Pd2PtCu (space group Cmmm) / DFT-r2SCAN / EFG asymmetry parameter η at the Pd site: 0.78 / principal component of the electric field gradient at the copper site: -1.14 ×10²¹ V/m² / EFG asymmetry parameter η at the Cu site: 0.62
RbLi2BiI6 (space group R-3) / r2SCAN+rVV10 / EFG asymmetry parameter η at the Bi site: 0.00 / size of the Bi NMR quadrupolar coupling CQ: 9.75 MHz / highest Bi NQR frequency: 1.63 MHz / principal component of the electric field gradient at the iodine site: 31.2 ×10²¹ V/m² / EFG asymmetry parameter η at the I site: 0.09 / size of the I NMR quadrupolar coupling CQ: 520 MHz